Computed values

With r²SCAN, we obtain for Gd₃ONTe₂ (No. 62) an energy above hull of 0.0 meV/atom, a cohesive energy of 5.75 eV/atom, a density of 7.47 g/cm³ and a formation energy with spin-orbit coupling of -2.280 eV/atom.
With r²SCAN, we obtain for Li3SbS4 (I-42m) a formation energy of -1.01 eV/atom.
Calculations on HfFe₄P₂ (No. 136) with r²SCAN yield a density of 8.71 g/cm³, a cohesive energy of 5.11 eV/atom and a states at Fermi level of 0.563 per eV per atom.
Calculations on ScCoPtAl (F-43m) with r²SCAN yield an elastic constant (C11) of 228 GPa, an elastic constant (C12) of 113 GPa and an elastic constant (C44) of 90.5 GPa.
With HSE06, we obtain for AgSe₄ (No. 14) a calculated band gap of 0.00 eV.
Calculations on Hf₂Ta₂Ru (No. 139) with r²SCAN yield a reflectance (450 nm) of 52 %, a reflectance (550 nm) of 54 %, a reflectance (633 nm) of 52 % and a reflectance (650 nm) of 52 %.
Calculations on V₄Pd (No. 69) with GGA-PBEsol yield an elastic Debye temperature of 364.3 K.
Calculations on NaLi2US4 (I-4m2) with r²SCAN yield an electrons per atom (filled shells, U 6d) of 2.7, an electrons per atom (filled shells, U 5f) of 2.9, a band centre from the valence band top (filled shells, U 5f) of -0.83 eV, an electrons per atom (filled shells, S 3p) of 4.7 and a band centre from the valence band top (filled shells, S 3p) of -1.85 eV.
Calculations on Cu₅(NH₃)₄(CN)₆ (No. 14) with r²SCAN+rVV10 shifted to the HSE06 gap yield a refractive index at 589 nm (at 27° from c) of 1.70, a refractive index at 589 nm (at 58° from a) of 1.88 and a refractive index at 589 nm (along b) of 2.01.
Calculations on C₆H₇NS (No. 7) with r²SCAN+rVV10 yield a nearest neighbours (H–N) of 1.04 Å, a nearest neighbours (C–H) of 1.08 Å, a nearest neighbours (C–C) of 1.39 Å and a nearest neighbours (C–S) of 1.76 Å.
Calculations on vanadium substituting for In in Rh2O3(II)-type indium(III) oxide (in the growth that favours it most) with r²SCAN with HSE06 band edges (remark: further charges may be stable) yield a formation energy with Fermi level at valence band top (charge +2) of -4.31 eV.
With r²SCAN, we obtain for CaPdGa₂Al (No. 44) a plasma frequency of 5.99 eV, a rms Fermi velocity of 8.42 ×10⁵ m/s, a resistivity times mean free path of 11.9 ×10⁻¹⁶ Ω m², a lowest plasma frequency of 5.84 eV, a highest plasma frequency of 6.19 eV and a resistivity times mean free path along best axis of 11.5 ×10⁻¹⁶ Ω m².
Calculations on CaRu₂GeAs (No. 107) with r²SCAN yield an interband ε2 (0.5 eV) of 20, an interband ε2 (0.75 eV) of 15, an interband ε2 (1 eV) of 16, an interband ε2 (1.25 eV) of 14, an interband ε2 (1.5 eV) of 12 and an interband ε2 (2 eV) of 17.
Calculations on Sc₃GaAl₂N₆ (No. 164) with r²SCAN yield a lowest optical phonon at the zone centre (negative if imaginary) of 99.58 cm⁻¹, a mean lattice thermal conductivity at 300 K of 11.36 W/(m K), a lattice thermal conductivity across the c axis at 300 K of 12.91 W/(m K), a lattice thermal conductivity along the c axis at 300 K of 8.259 W/(m K) and a mean lattice thermal conductivity at 300 K with a single isotope of each element of 11.40 W/(m K).
With PET-OMat-S (machine-learned potential), we obtain for MnFe7 (I4/mmm) a volume of 11.3 Å³/atom.
With HSE06+BSE, we obtain for GaNbO4 (F-43m) (+0.75% uniaxial strain along [110]) a binding energy of the lowest direct exciton of 2.563 eV, an energy of the lowest bright exciton of 4.254 eV and a refractive index at 589 nm with excitons of 1.678.
With r²SCAN+U, we obtain for the Tutton salt Cs₂Mn(SO₄)₂·6H₂O (102̄) surface (H termination above H and H) an empty surface states below conduction bottom of 0.12 eV and a tensile surface stress averaged over directions of 0.3 N/m.
Calculations on YbNiSn (Pnma) with HSE06 yield a calculated band gap of 0.00 eV. In experiments on it, the band gap is 0 eV (a metal, no gap).
With r²SCAN, we obtain for Fe₈₃Si₇B₁₀ amorphous alloy (remark: a learned potential made the glass; this method failed its lab check) a vibrational thermal conductivity at 300 K of 0.97 W/(m K).
Calculations on RbErO₂ (No. 166) with r²SCAN shifted to the HSE06 gap (remark: 4f levels left out) yield an onset of direct absorption at 1 per μm of 5.36 eV, a calculated onset above band gap of 0.23 eV, an onset of direct absorption at 10 per μm of 5.66 eV, a direct absorption at 589 nm of 0.00 per μm and an efficiency of an ideal solar cell 0.5 μm thick by direct absorption of 0.0 %.
With r²SCAN, we obtain for TaIr₂Pd (No. 123) a resistivity times mean free path along worst axis of 11.7 ×10⁻¹⁶ Ω m².
With PET-OMat-S (machine-learned potential), we obtain for La₂V₂B₃ (No. 12) (remark: without LO-TO splitting) a highest zone-center phonon of 688 cm-1.
Calculations on Cu₁₆Mg₇VO₃₂ (No. 8) with r²SCAN+U yield a density of 4.65 g/cm³, an energy above competing phases of 133 meV/atom and a states at Fermi level of 0.11 per eV per atom.
With r²SCAN, we obtain for chromium monophosphide (No. 187) a plasma frequency of 4.36 eV, a rms Fermi velocity of 4.36 ×10⁵ m/s, a resistivity times mean free path of 11.6 ×10⁻¹⁶ Ω m², a lowest plasma frequency of 4.25 eV, a highest plasma frequency of 4.58 eV and a resistivity times mean free path along best axis of 10.9 ×10⁻¹⁶ Ω m².